DFT results

rVV10 predicts that a free-standing 2D crystal of HfSnPtS₆ (#149) (2 layers) has a cleavage energy of 0.36 J/m².

PET-OMat-S+D3(BJ) (machine-learned potential) predicts that a free-standing 2D crystal of gray As (#166) (1 layer) has a cleavage energy of 0.64 J/m².

r²SCAN+rVV10 gives a free-standing 2D crystal of h-BN (#194) (2 layers) a cleavage energy of 0.40 J/m².

PET-OMAD-S+D3(BJ) (machine-learned potential) gives a free-standing 2D crystal of Pb₂CdI₆ (#162) (2 layers) a cleavage energy of 0.35 J/m².

r²SCAN+rVV10+SOC predicts that a free-standing 2D crystal of HfSn₃S₅Se₃ (#6) (1 layer) has a cleavage energy of 0.26 J/m².

rVV10 predicts that a free-standing 2D crystal of W₂S₃Te (#8) (1 layer) has a cleavage energy of 0.47 J/m².

HSE06+D3 predicts that a sheet of HgPtCl6 (C2/m) (3 layers) has a cleavage energy of 0.18 J/m².

r²SCAN+D3(BJ) predicts that a free-standing 2D crystal of V₃Te₂ (#139) (2 layers) has a cleavage energy of 0.66 J/m².

rev-vdW-DF2 gives a free-standing 2D crystal of Hf₃S₄Te₂ (#12) (1 layer) a cleavage energy of 0.27 J/m².

rVV10 gives a free-standing 2D crystal of GeSbTe₃ (#160) (3 layers) a cleavage energy of 0.52 J/m².

rVV10 predicts that a free-standing 2D crystal of Ga₄Se₃S (#12) (3 layers) has a cleavage energy of 0.33 J/m².

HSE06+D3 gives a free-standing 2D crystal of Hf₂SSe₃ (#31) (2 layers) a cleavage energy of 0.24 J/m².

r²SCAN+D3(BJ) gives a free-standing 2D crystal of W₂Mo₃S₅Se₅ (#8) (1 layer) a cleavage energy of 0.45 J/m².